Compound	Space group	Case	Functional	Result
Y2Ni2Cu3	#12	neutral Cu monovacancy (6-fold site), 28-site supercell	r²SCAN	density of states within about 0.4 eV of the Fermi energy 0.584 states/eV per atom
Co5Ni4	I4/mmm	neutral Co vacancy (next to 6 Co and 6 Ni), 27-atom cell	N12	density of states within about 0.4 eV of the Fermi energy 1.213 states/eV per atom; electron spin polarization in an energy window around E_F -62.46 %; M_tot per cell 29.18 Bohr magnetons; max. atomic spin moment m_s 1.672 Bohr magnetons
LaYScGaC	#47	(001)-plane biaxial strain: -1.6%	PBEsol	density of states within about 0.4 eV of the Fermi energy 0.544 states/eV per atom; E_strain 6.057 meV atom⁻¹; direction-averaged in-plane stress σ_ip (positive for tension) -2.655 GPa
SrPt2Zn3	P6/mmm	-	HSE06	density of states within about 0.4 eV of the Fermi energy 0.318 states/eV per atom
Al2NbW5	#65	-	PBEsol	density of states within about 0.4 eV of the Fermi energy 0.753 states/eV per atom; Voigt–Reuss–Hill shear modulus 79.18 GPa; E_VRH 214.0 GPa; polycrystalline Poisson's ratio ν (Hill average) 0.351; polycrystalline longitudinal elastic wave velocity v_l 4.938 km s⁻¹; S-wave velocity of the polycrystalline material 2.364 km s⁻¹
Pt3In	P63/mmc	neutral In vacancy, 24-atom cell	HSE06	density of states within about 0.4 eV of the Fermi energy 0.721 states/eV per atom
NbPd4	#87	neutral Nb monovacancy, 40-site supercell	r2SCAN+SOC	density of states within about 0.4 eV of the Fermi energy 0.726 states/eV per atom
V-phase Sc2AlSi2	-	Cd-on-Al substitution, site fraction 1/6	LDA+SOC	density of states within about 0.4 eV of the Fermi energy 0.357 states/eV per atom
WRu2	#15	Hf-on-W substitution, site fraction 1/16	HISS	density of states within about 0.4 eV of the Fermi energy 0.496 states/eV per atom
Sr2YRh4Sb3	#115	neutral Sb self-interstitial, 30-site supercell	PBEsol	density of states within about 0.4 eV of the Fermi energy 0.600 states/eV per atom
CaCoNiGe2	#119	neutral Ge self-interstitial, 25-site supercell	PBEsol	density of states within about 0.4 eV of the Fermi energy 0.619 states/eV per atom; electron spin polarization in an energy window around E_F -0.21 %; M_tot per cell 1.62 Bohr magnetons; max. atomic spin moment m_s 0.355 Bohr magnetons
Mo2RuRh3Si2	#107	-	MS-PBEl	density of states within about 0.4 eV of the Fermi energy 0.470 states/eV per atom
In2AlGa3P4Sb2	#8	-	OFR2	density of states within about 0.4 eV of the Fermi energy 0.058 states/eV per atom
Hf4Ti2CN5	#156	neutral N-on-C antisite defect, 48-site supercell	r2SCAN+SOC	density of states within about 0.4 eV of the Fermi energy 0.308 states/eV per atom
Nb6WRh	#139	Ni-on-Rh substitution, site fraction 1/4	HSE06	density of states within about 0.4 eV of the Fermi energy 0.614 states/eV per atom
ordered Al4.5In1.5N	#164	lattice parameters set to Sc9In3N2 values	r²SCAN	density of states within about 0.4 eV of the Fermi energy 0.342 states/eV per atom
Co6Zn3Si2Ge	Cmmm	-	r2SCAN+SOC	density of states within about 0.4 eV of the Fermi energy 0.538 states/eV per atom
In6AlP3As4	#8	-	PBEsol	density of states within about 0.4 eV of the Fermi energy 0.445 states/eV per atom
Ta4CoNi	Cmme	1 + 1 superlattice	HSE06	density of states within about 0.4 eV of the Fermi energy 0.615 states/eV per atom
LaMnAl6	#123	NM calculation	r2SCAN+rVV10	density of states within about 0.4 eV of the Fermi energy 0.746 states/eV per atom
Sc2ZrCoCu2Al3	#38	-	LDA	density of states within about 0.4 eV of the Fermi energy 0.887 states/eV per atom
ordered YCu2Ga0.5Al1.5	#115	-	r²SCAN	density of states within about 0.4 eV of the Fermi energy 0.449 states/eV per atom
Hf2Ni2Sn (100)	#136	film thickness 7.0 Å	r2SCAN+rVV10	density of states within about 0.4 eV of the Fermi energy 0.673 states/eV per atom
Sc4Pt2AgCu	R-3m	neutral Pt vacancy, 32-atom cell	r2SCAN+SOC	density of states within about 0.4 eV of the Fermi energy 0.636 states/eV per atom